Calculated properties

[DFT-HSE06] TaGeSb (P4/nmm): conventional cell volume = 113.2 Å³, number of atoms in the cell = 6
[revPBE] CaGeO3 perovskite (Pnma): conventional cell volume = 224.9 Å³, number of atoms in the cell = 20
[DFT-r2SCAN] Au8GeS6 (Pna21): conventional cell volume = 1399 Å³, number of formula units Z = 4
[r2SCAN+rVV10] Sc3SnB (Pm-3m): conventional cell volume = 99.55 Å³, number of atoms in the cell = 5
[DFT (LDA)] Mg3NP (Pm-3m): conventional cell volume = 69.40 Å³, number of formula units Z = 1
[r2SCAN+U+rVV10] KVSbI6 (P312): conventional cell volume (Z = 1) = 368.6 Å³
[DFT-r2SCAN] HfCuGe (I4/mmm): conventional cell volume = 190.8 Å³, number of atoms in the cell = 12
[DFT-PBEsol] HgMg4Se4Te (Imm2): conventional cell volume (20 atoms) = 560.1 Å³, volume per atom = 28.00 Å³
[SevenNet-0 (machine-learned potential)] Zr2CN (Pmma): conventional cell volume = 101.8 Å³, number of formula units Z = 2
[r2SCAN+rVV10] Mg4(BH4)(BO3)2F (C2): conventional cell volume = 486.0 Å³, number of atoms in the cell = 36, volume per atom = 13.50 Å³
[AM05] ZnHfN2 (I-42d): conventional cell volume = 212.2 Å³, number of formula units Z = 4
[PET-MAD-S 1.6 (machine-learned potential)] TaMo5 (C2/m): conventional cell volume = 192.7 Å³, number of formula units Z = 2, volume per atom = 16.06 Å³